Calculated properties

crystal	symmetry	system	theory	ε$_s$ (AMSET input)	effective polar phonon frequency in energy units [meV]
bismuth selenide	Pnma	-	phonons at Γ and the response to a field (r²SCAN+rVV10)	67.4	18
Ag2 Cd1 S1 Si1 Te3	Cm	-	phonons at Γ and the response to a field (r²SCAN+rVV10)	11.2	19
TlYP2Se6	P21	-	phonons at Γ and the response to a field (r²SCAN+rVV10)	12.5	15
thallium indium diselenide	R-3m	-	phonons at Γ and the response to a field (r²SCAN+rVV10)	34.9	18
As2 Cu1 Lu1 Zn1	P3m1	temperature: 900, bands: hse06, carriers: electrons, doping: 19	phonons at Γ and the response to a field (r²SCAN)	26.8	24
Ge1 Li2 Te4 Tl2	Fmm2	-	phonons at Γ and the response to a field (r²SCAN+rVV10)	25.8	9
Be2 Sb4 Si1 Sn1	I-4	-	phonons at Γ and the response to a field (r²SCAN)	13.9	20
Nb8 O14 Ra1	Pbam	-	phonons at Γ and the response to a field (r²SCAN)	36.1	56